DFT-r2SCAN gives RbCd3PdO5 (P2/m) a magnetic moment per formula unit of 0.00 μB.